Simulation summary

When the interface between Re₃Y and a-HfO₂ is calculated with r2SCAN (remark: a learned potential made the glass), the metal work function after separation from the dielectric is 3.006 eV and the work of separation W_sep without relaxation is 3.345 J m-2.

We ran r2SCAN on Y₂Ru₅GeSi₂ in P4/mbm, #127 and found that its electronic density of states at the Fermi level N(E_F) is 0.31 per eV per atom.

When hole carriers in K₂ZrGe₂O₇ in C2/c, #15 is calculated with r2SCAN+SOC, the maximum power factor per unit relaxation time (PF/τ) at room temperature is 9.4 ×10¹⁰ W/(m K² s), the maximum power factor per unit relaxation time (PF/τ) at 600 K is 15 ×10¹⁰ W/(m K² s) and the maximum power factor per unit relaxation time (PF/τ) at 900 K is 16 ×10¹⁰ W/(m K² s).

We ran r2SCAN+rVV10 on the (0001) surface of rhodium gallium antimonide Rh₅Ga₅Sb in P3m1, #156 and found that its surface formation energy is 0.93 J m-2.

When TlZn(SO₄)Cl in P2₁/c, #14 is calculated with r2SCAN, the vib. free energy (50 K) is 69 meV atom⁻¹, the vib. free energy (100 K) is 64 meV atom⁻¹, the vib. free energy (200 K) is 46 meV atom⁻¹, the vib. free energy (298 K) is 20 meV atom⁻¹, the vib. free energy (600 K) is -96 meV atom⁻¹ and the vib. free energy (1000 K) is -302 meV atom⁻¹.

When antisite I on the N sublattice in ThNI (thorium nitride iodide) in P4/nmm, #129 is calculated with r2SCAN+rVV10 with HSE06 band edges, the (+2/+1) level relative to the valence band maximum is 2.96 eV and the (+2/+1) level's depth below the conduction band minimum is 0.75 eV.

We ran r2SCAN+rVV10 on the 119Sn Mössbauer spectrum of Ag₂CuSnSe₃S in Cm, #8 and found that its isomer shift (IS) at the Sn site relative to CaSnO₃ or SnO₂ is 1.75 mm/s, its Sn quadrupole splitting is 0.08 mm/s, its electric field gradient (EFG) V_zz at tin nuclei is -0.90 ×10²¹ V/m² and its (V_xx − V_yy)/V_zz at the Sn site is 0.86.

We ran HSE06 on the sodium cadmium uranium nitride Na₄CdU₃N₈ in R3̄m, #166 and found that its calculated E_g (with SOC) is 1.93 eV.

We ran r2SCAN+U on the cesium indium plutonium chloride CsInPu₂Cl₈ in P2/m, #10 and found that its atomic volume is 36.1 Å^3/atom.

We ran r2SCAN on MgIn₂GeN₄ in I4̄2m, #121 (remark: signs depend on the cell's orientation) and found that its bare electronic contribution to r63 is 0.08 pm/V and its bare electronic contribution to r41 is 0.08 pm/V.

When the platinum rhodium antimonide Pt₂RhSb in Cmmm, #65 is calculated with r2SCAN, the occupation n_5p per Sb atom is 3.0 and the E_F-referenced center of mass of the occupied Sb 5p partial DOS is -5.64 eV.

When KGaS2 in C2/c is calculated with r2SCAN, the ΔH_f is -1.25 eV atom⁻¹.

When GeSi₃ in P3m1, #156 ((0001) plane strained biaxially by +1.2%) is calculated with PBEsol, the atomic volume is 21.0 Å^3/atom.

We ran r2SCAN on the lithium barium copper arsenide LiBaCuAs₂ in I4̄m2, #119 and found that its ε_1 at 633 nm is 9.1 and its Im(ε) at 633 nm is 12.

When Ni2AuSn2Sb2 in R-3m is calculated with PBEsol+DMFT, the largest persistent d-electron local moment in the paramagnet is 0.055 Bohr magnetons, the maximum short-time (τ = 0) d-shell moment is 0.958 Bohr magnetons and the quasiparticle mass enhancement 1/Z is 1.128.

We ran r2SCAN on the manganese iron silicide Mn₅Fe₅Si₆ in Amm2, #38 and found that its shear modulus is 81 GPa.